Crystal & Space group & System & Method & Result \\
\hline
O$_9$Si$_4$Sr & #188 & - & SevenNet-l3i5 (machine-learned potential) & B$_0$ 134 GPa \\
P$_3$PrSi & #33 & - & r2SCAN & modulus of rigidity 43.8 GPa; elastic modulus (E) 108 GPa; Poisson's ratio 0.23; mass per unit volume 4.02 g/cm^3; bulk modulus B 66.2 GPa; universal anisotropy index A^U 0.32 \\
LaN$_2$ & #15 & (110) slab & r2SCAN & specific surface energy 0.97 J m⁻² \\
alpha-GaN & - & Si substitutional on Ga adjacent to a N self-interstitial & r2SCAN & binding energy of the complex for Si$_{\mathrm{Ga}}$ (q = +1) + N$_{\mathrm{i}}$ (q = +1) -> (Si$_{\mathrm{Ga}}$–N$_{\mathrm{i}}$) (q = +2) (positive = bound) -0.46 eV; binding energy of the complex for Si$_{\mathrm{Ga}}$ (q = +1) + N$_{\mathrm{i}}$ (q = 0) -> (Si$_{\mathrm{Ga}}$–N$_{\mathrm{i}}$) (q = +1) (positive = bound) 0.49 eV; binding energy of the complex for Si$_{\mathrm{Ga}}$ (q = +1) + N$_{\mathrm{i}}$ (q = -1) -> (Si$_{\mathrm{Ga}}$–N$_{\mathrm{i}}$) (q = 0) (positive = bound) 1.25 eV \\